Simulation summary

Q: What does DFT-r2SCAN give for Ba3Pd4Sn2 (C2/m, #12)?
A: The permittivity at 633 nm (ε1) is 0.33 and the permittivity at 633 nm (ε2) is 12.

Task: estimate the DFT-r2SCAN result for RuIrGa2 (Fm-3m, #225).
Answer: permittivity at 633 nm (ε1) 6.3 and permittivity at 633 nm (ε2) 9.3

Task: estimate the r2SCAN+rVV10 result for La5YP6 (C2/m).
Answer: permittivity at 633 nm (ε1) 8.2 and permittivity at 633 nm (ε2) 8.4

Task: estimate the DFT-r2SCAN result for Y2Ni2Cu (C2/c).
Answer: permittivity at 633 nm (ε1) -2.5 and permittivity at 633 nm (ε2) 19

Q: What does DFT-r2SCAN give for Ti2CuSn (P4/mmm)?
A: The permittivity at 633 nm (ε1) is 2.8 and the permittivity at 633 nm (ε2) is 18.

Q: What does DFT-r2SCAN give for Mn6Ga2CN (Fm-3m, #225)?
A: The permittivity at 633 nm (ε1) is 8.3 and the permittivity at 633 nm (ε2) is 22.

Task: estimate the DFT-r2SCAN result for YScMg2 (P4/mmm).
Answer: permittivity at 633 nm (ε1) -3.7 and permittivity at 633 nm (ε2) 17

Q: What does DFT-r2SCAN give for Nb2NiRh3 (Cmmm, #65)?
A: The permittivity at 633 nm (ε1) is 6.7 and the permittivity at 633 nm (ε2) is 40.

Q: What does DFT-r2SCAN give for Y8IrIn2 (C2/m, #12)?
A: The permittivity at 633 nm (ε1) is -2.6 and the permittivity at 633 nm (ε2) is 18.

Q: What does DFT-r2SCAN give for Cu8Ga3 (C2/m, #12)?
A: The permittivity at 633 nm (ε1) is -13 and the permittivity at 633 nm (ε2) is 11.

Q: What does DFT-r2SCAN give for Sr2Pd6Sb3 (P-62m)?
A: The permittivity at 633 nm (ε1) is 1.4 and the permittivity at 633 nm (ε2) is 19.

Task: estimate the DFT-r2SCAN result for Rh2In3 (Immm).
Answer: permittivity at 633 nm (ε1) -1.1 and permittivity at 633 nm (ε2) 10

Task: estimate the DFT-r2SCAN result for TiVH4 (P4/mmm).
Answer: permittivity at 633 nm (ε1) -1.8 and permittivity at 633 nm (ε2) 18

Q: What does DFT-r2SCAN give for Co3Ge (Cmcm)?
A: The permittivity at 633 nm (ε1) is 0.76 and the permittivity at 633 nm (ε2) is 20.

Q: What does DFT-r2SCAN give for CuSe2 (C2/m, #12)?
A: The permittivity at 633 nm (ε1) is 3.6 and the permittivity at 633 nm (ε2) is 8.4.

Q: What does r2SCAN+rVV10 give for La3MgBi5 (P63/mcm, #193)?
A: The permittivity at 633 nm (ε1) is 7.1 and the permittivity at 633 nm (ε2) is 19.

Q: What does DFT-r2SCAN give for Sc6GeP2Se3 (C2/m, #12)?
A: The permittivity at 633 nm (ε1) is 5.9 and the permittivity at 633 nm (ε2) is 10.

Task: estimate the DFT-r2SCAN result for LaRhAl4Si2 (P4/mmm).
Answer: permittivity at 633 nm (ε1) 0.80 and permittivity at 633 nm (ε2) 26

Q: What does DFT-r2SCAN give for Mg3In4Al (I4/mmm, #139)?
A: The permittivity at 633 nm (ε1) is -39 and the permittivity at 633 nm (ε2) is 22.

Task: estimate the DFT-r2SCAN result for CaPd4 (I4/m, #87).
Answer: permittivity at 633 nm (ε1) -2.1 and permittivity at 633 nm (ε2) 19

Q: What does DFT-r2SCAN give for CaAgZn11 (C2/m)?
A: The permittivity at 633 nm (ε1) is -17 and the permittivity at 633 nm (ε2) is 25.

Task: estimate the DFT-r2SCAN result for SrYPd10 (Pmmm, #47).
Answer: permittivity at 633 nm (ε1) -8.4 and permittivity at 633 nm (ε2) 20

Q: What does r2SCAN+rVV10 give for Sb4Se3 (R-3m, #166)?
A: The permittivity at 633 nm (ε1) is 23 and the permittivity at 633 nm (ε2) is 33.

Task: estimate the DFT-r2SCAN result for Ca2RhAl3 (P63/mmc, #194).
Answer: permittivity at 633 nm (ε1) -1.5 and permittivity at 633 nm (ε2) 21

Q: What does DFT-r2SCAN give for PdPt5Bi (P4/mmm, #123)?
A: The permittivity at 633 nm (ε1) is -15 and the permittivity at 633 nm (ε2) is 24.

Q: What does DFT-r2SCAN give for Y3Mg3Rh2Ag (P-62m, #189)?
A: The permittivity at 633 nm (ε1) is -5.0 and the permittivity at 633 nm (ε2) is 19.

Task: estimate the DFT-r2SCAN result for Cu4Zn5 (I4/mmm, #139).
Answer: permittivity at 633 nm (ε1) -11 and permittivity at 633 nm (ε2) 14

Q: What does DFT-r2SCAN give for Y2Rh2ZnAl (Ibam)?
A: The permittivity at 633 nm (ε1) is -7.3 and the permittivity at 633 nm (ε2) is 16.

Task: estimate the DFT-r2SCAN result for Pt4Sn (I4/m, #87).
Answer: permittivity at 633 nm (ε1) -6.8 and permittivity at 633 nm (ε2) 22

Q: What does DFT-r2SCAN give for La2PdCu4Ge3 (P-4m2, #115)?
A: The permittivity at 633 nm (ε1) is -1.3 and the permittivity at 633 nm (ε2) is 16.

Task: estimate the DFT-r2SCAN result for Y3PdAl3Si2 (P-62m, #189).
Answer: permittivity at 633 nm (ε1) 9.0 and permittivity at 633 nm (ε2) 23

Task: estimate the DFT-r2SCAN result for Zr2AlSi (P21/m, #11).
Answer: permittivity at 633 nm (ε1) 4.8 and permittivity at 633 nm (ε2) 18